When In3Ga2As5 (Cm) is calculated with DFT-PBE, the shortest interatomic distance is 2.488 Å.